Simulation summary

As measured, MnI2 (P-3m1) has a density of 5.01 g/cm³ and a cohesive energy of 175 kcal/mol (CdI2 type). According to r2SCAN+rVV10, manganese(II) iodide (P-3m1, #164) has a density of 5.12 g/cm^3 and an E_coh of 2.94 eV per atom.

According to r2SCAN+rVV10, Au2CdSe4 (P-4, #81) has a density of 7.53 g/cm^3, a decomposition energy (negative if stable) of 75 meV/atom and an E_coh of 3.01 eV per atom.

According to r2SCAN+rVV10, KSnSb (P63mc) has a density of 4.26 g/cm^3 and an E_coh of 2.80 eV per atom.

At the r2SCAN meta-GGA level, Cs2AgCuO2 (Amm2) shows a density of 4.64 g/cm^3, a decomposition energy (negative if stable) of 20 meV/atom and an E_coh of 3.26 eV per atom.

According to DFT (PBE), Be2Li10O7 (P-1, #2) has a density of 2.09 g/cm^3, a decomposition energy (negative if stable) of 34 meV/atom and an E_coh of 4.38 eV per atom.

According to r2SCAN meta-GGA, NbLa2KO6 (C2/m, #12) has a density of 5.32 g/cm^3 and an E_coh of 6.51 eV per atom.

At the r2SCAN+rVV10 level, calcium antimonide (P-3m1, #164) shows a density of 3.62 g/cm^3 and an E_coh of 3.63 eV per atom.

According to r2SCAN+D4, Hg9O8F2 (P-1, #2) (spin polarization neglected) has a density of 10.03 g/cm^3.